Calculated properties

Calculations on As2 In1 Li3 O8 (C2/m, #12) with DFT-r2SCAN yield a b-axis hole effective mass of 1.0 mₑ, a m* of holes at 4° from the a-axis of 10 mₑ and an effective mass of holes at 4° to the ab-plane normal of 34 mₑ. With r²SCAN+U, we obtain for La1 O8 P2 V1 (C2, #5) a hole effective mass at 8° from the a* axis of 8.8 mₑ, a b-axis hole effective mass of 22 mₑ and a hole band mass in a direction inclined at 8° to [001] of 46 mₑ. Calculations on C7H5Br2NS (P21/c) with r²SCAN+rVV10 yield a hole effective mass at 4° from the a* axis of 3.8 mₑ, a b-axis hole effective mass of 8.1 mₑ and a hole band mass in a direction inclined at 4° to [001] of 36 mₑ. Calculations on In2WO6 (P212121) with DFT-r2SCAN yield an a-axis hole mass mh,a of 4.4 mₑ, a hole effective mass along c of 6.7 mₑ and a b-axis hole effective mass of 7.5 mₑ. With r²SCAN+rVV10, we obtain for As5 Cl1 Sr8 (I4̄, #82) an effective mass of holes in the a–b plane of 0.75 mₑ and a hole effective mass along c of 1.1 mₑ. With DFT-r2SCAN, we obtain for Be1 H4 K2 (Pnma, #62) an a-axis hole mass mh,a of 1.6 mₑ, a b-axis hole effective mass of 5.3 mₑ and a hole effective mass along c of 6.8 mₑ. Calculations on C12H10Cd2N16 (P-1) with r²SCAN+rVV10 yield a m* of holes at 23° from the a-axis of 3.1 mₑ, a mh* at 11° from [101̄] of 7.2 mₑ and a hole effective mass at 3° from the normal to the ac plane of 40 mₑ. Calculations on difluorobenzene (P2₁/c, #14) with r²SCAN+rVV10 yield a hole effective mass along c of 1.4 mₑ and a b-axis hole effective mass of 2.5 mₑ. Calculations on F2 N3 O1 P1 (P1̄, #2) with r²SCAN+rVV10 yield an effective mass of holes at 5° to the b-axis of 4.3 mₑ and a m* of holes at 5° from the a-axis of 9.3 mₑ. Calculations on Cl10 K4 O1 Re2 (I4/mmm, #139) with r²SCAN+rVV10 yield an effective mass of holes in the a–b plane of 6.9 mₑ and a hole effective mass along c of 2.2 mₑ. Calculations on Ag1 O12 P3 V2 (R3̄c, #167) with r²SCAN+U yield an effective mass of holes in the a–b plane of 9.0 mₑ and a hole effective mass along c of 2.5 mₑ. With r²SCAN+U, we obtain for Co1 Fe1 Li4 O6 (P1, #1) a mh* at 4° from [011̄] of 3.8 mₑ, a mh* at 14° from [101] of 14 mₑ and a mh* at 15° from [11̄1̄] of 16 mₑ. With r²SCAN+rVV10, we obtain for I3 Li1 Zn1 (P1̄, #2) a mh* at 22° from [011] of 0.64 mₑ, a mh* at 19° from [011̄] of 2.7 mₑ and a hole effective mass at 4° from the a* axis of 11 mₑ. Calculations on As1 Nb2 Ru2 Sb1 (Pm, #6) with DFT-r2SCAN yield a b-axis hole effective mass of 0.61 mₑ, a m* of holes at 8° from the a-axis of 0.73 mₑ and an effective mass of holes at 8° to the ab-plane normal of 0.80 mₑ. With r²SCAN+rVV10, we obtain for C₄H₆N₄O₄ (P1̄, #2) a mh* at 4° from [011̄] of 1.4 mₑ, a m* of holes at 18° from the a-axis of 3.8 mₑ and a mh* at 20° from [11̄1̄] of 12 mₑ. Calculations on Ba1 Co2 O11 Sn4 (C2/c, #15) with r²SCAN+U yield a b-axis hole effective mass of 1.4 mₑ and an a-axis hole mass mh,a of 4.2 mₑ. With DFT-r2SCAN, we obtain for Na3 Pa1 S6 Ti2 (C2/m, #12) a b-axis hole effective mass of 3.3 mₑ, a hole effective mass at 7° from the a* axis of 5.9 mₑ and a hole band mass in a direction inclined at 7° to [001] of 14 mₑ. Calculations on Ca2 Ir1 K2 O6 (C2/m, #12) with DFT-r2SCAN yield an a-axis hole mass mh,a of 4.8 mₑ and a b-axis hole effective mass of 43 mₑ. Calculations on Cd2 Ga1 Na1 Te4 (I4̄2m, #121) with r²SCAN+rVV10 yield an effective mass of holes in the a–b plane of 0.70 mₑ and a hole effective mass along c of 0.35 mₑ. With r²SCAN+rVV10, we obtain for C₉H₁₄Br₂N₄ (P2₁/m, #11) an a-axis hole mass mh,a of 1.4 mₑ. With DFT-r2SCAN, we obtain for Li3 O19 Ta7 (P6₃/m, #176) an effective mass of holes in the a–b plane of 2.5 mₑ and a hole effective mass along c of 12 mₑ. Calculations on Cr2 K1 O8 Tl1 (P3̄, #147) with DFT-r2SCAN yield an effective mass of holes in the a–b plane of 4.1 mₑ and a hole effective mass along c of 5.4 mₑ. Calculations on F7 La1 Sn1 (P2₁, #4) with DFT-r2SCAN yield a b-axis hole effective mass of 7.5 mₑ. Calculations on F9 Li2 Rb3 Ti1 (P3̄m1, #164) with DFT-r2SCAN yield an effective mass of holes in the a–b plane of 3.6 mₑ. With r²SCAN+rVV10, we obtain for K4 S4 Si1 (P4₂/nmc, #137) an effective mass of holes in the a–b plane of 5.3 mₑ and a hole effective mass along c of 15 mₑ. With DFT-r2SCAN, we obtain for Mg2 N4 Re1 Sr1 (Pmn2₁, #31) a hole effective mass along c of 3.1 mₑ, an a-axis hole mass mh,a of 4.1 mₑ and a b-axis hole effective mass of 7.5 mₑ. Calculations on Ca2 Cl9 Cs3 Tl1 (P3̄m1, #164) with r²SCAN+rVV10 yield an effective mass of holes in the a–b plane of 5.9 mₑ and a hole effective mass along c of 34 mₑ. With r²SCAN+rVV10, we obtain for C₄₀H₃₄N₄ (P1̄, #2) an effective mass of holes at 2° to the b-axis of 0.90 mₑ and an a-axis hole mass mh,a of 3.8 mₑ. Calculations on B2 Eu2 Ge1 O8 (Pbcn, #60) with DFT-r2SCAN yield an a-axis hole mass mh,a of 2.7 mₑ, a b-axis hole effective mass of 5.1 mₑ and a hole effective mass along c of 5.4 mₑ. With r²SCAN+rVV10, we obtain for RbNaPaS3 (P21/m) a b-axis hole effective mass of 6.0 mₑ. Calculations on C₄HN₅ (P2₁/c, #14) with r²SCAN+rVV10 yield an effective mass of holes at 10° to the ab-plane normal of 3.6 mₑ, a b-axis hole effective mass of 9.0 mₑ and a m* of holes at 10° from the a-axis of 11 mₑ. With r²SCAN+U, we obtain for Co2B2O5 (P-1) an a-axis hole mass mh,a of 4.0 mₑ.